Computed values

At the r2SCAN+rVV10 level, TiSi (001) grown on Cu (111), lattice match 3 shows an interfacial work of separation of 2.91 J m-2, a shortest film–substrate distance of 2.24 Å and a contact potential difference of -0.899 eV.
At the r2SCAN with HSE06 band edges level, a lithium-for-beryllium substitution in Zn4BeS5 (space group I-4m2, tetragonal) (growth conditions giving the lowest defect formation energy) (remark: further charges may be stable) shows an E_f(q = +1, EF = E_VBM) of 1.22 eV, an E_f(q = 0, EF = E_VBM) of 0.96 eV and an E_f(q = -1, EF = E_VBM) of 1.18 eV.
At the r2SCAN with spin-orbit coupling, by independent particles and with the shift to HSE06's gap, at 589 nm level, Pb2Ti3O8 (space group C2/m, monoclinic) (gap: HSE06, wavelength: 589, thickness: 500) shows a refractive index at 589 nm including spin-orbit coupling (for photon energies below the direct gap) of 2.42 and a birefringence at 589 nm (if below the direct band gap, with SOC) of 0.090.
According to r²SCAN, the (10-10) facet of ScAlO3 (space group P6_3/mmc, hexagonal) has a γ_surf of 1.39 J m-2.
At the r2SCAN+U+rVV10 level, Cs3Mo2Cl9 (space group P6_3/mmc, hexagonal) shows a modulus of rigidity of 9.0 GPa, a Young's modulus of 22.7 GPa, a Poisson's coefficient ν of 0.26, a mass density of 3.70 g/cm3, a hydrostatic bulk modulus of 15.9 GPa and an AU of 0.22.
At the r²SCAN level, YP5 (space group P21/m) shows a percent a-axis strain at 1% volumetric strain of 0.46, a percent change in lattice parameter b per 1% change in volume of 0.21 and a percentage change in lattice constant c for a volume change of 1% of 0.28.
At the r²SCAN level, Cs2NaErF6 (space group Fm-3m, cubic) (at 300 kelvin) shows a frequency at 50% cumulative lattice thermal conductivity for 100 nm grains of 40 1/cm and a frequency at 90% cumulative lattice thermal conductivity for 100 nm grains of 115 1/cm.
At the r2SCAN with HSE06 band edges level, a lanthanum-for-calcium substitution in CaTiSiO5 (space group C2/c, monoclinic) (remark: further charges may be stable) shows a zero-phonon line energy E_ZPL for capture of a hole by the defect with charge 0 of 3.93 eV, a Franck–Condon shift for hole capture at charge 0 of 0.94 eV, an average phonon energy for hole capture in charge state 0 of 94 meV, a Huang–Rhys factor (lower bound) for hole capture in the 0 charge state of 10.0, a classical hole capture barrier from the configuration coordinate diagram (initial charge 0) of 2.39 eV and a peak emission energy Eem for hole capture at charge 0 (if radiative) of 3.00 eV.